r2SCAN gives NiCu3 [#65] a free-carrier plasma frequency of 6.0 eV, an RMS Fermi speed of 0.58 ×10⁶ m/s, a spin-summed Fermi-level DOS of 0.46 per eV per atom, a total e–ph coupling constant of 0.09, a transport electron-phonon coupling constant of 0.10 and a phonon energy at which the cumulative transport electron-phonon coupling reaches half its total of 22 meV.

r2SCAN gives SrN2 [I4/mmm] a mean αL (100 K) of 9.8 10⁻⁶/K, a mean αL (200 K) of 16.0 10⁻⁶/K, a mean αL (300 K) of 17.9 10⁻⁶/K, a mean αL (400 K) of 18.6 10⁻⁶/K, a mean αL (500 K) of 19.0 10⁻⁶/K and a mean αL (700 K) of 19.2 10⁻⁶/K.

r2SCAN gives copper hydrogen phosphate [#148] an average on-site harmonic force constant for copper of 213 N/m, an average on-site harmonic force constant for hydrogen of 240 N/m, an average on-site harmonic force constant for phosphorus of 994 N/m and an average on-site harmonic force constant for oxygen of 388 N/m.

r2SCAN+SOC predicts that valence-band holes in orthorhombic antiperovskite Sr3SiO (remark: The undoped crystal's own electrons and holes change the coefficient by 10 μV/K or more up to 10¹⁸ per cm³ at 600 K and up to 10¹⁹ at 900 K, and the second set's often at heavier doping and lower temperature too. Those values hang on the gap, and on giving electrons and holes the same relaxation time. r2SCAN usually makes a gap too narrow. HSE06 gives these bands a gap of 0.71 eV) has a Seebeck coefficient at 900 K and a carrier concentration of 1e+18 cm⁻³ of 88 μV/K, a Seebeck coefficient at 900 K and a carrier concentration of 1e+19 cm⁻³ of 351 μV/K, a Seebeck coefficient at 900 K and a carrier concentration of 1e+20 cm⁻³ of 218 μV/K and a Seebeck coefficient at 900 K and a carrier concentration of 1e+21 cm⁻³ of 71 μV/K.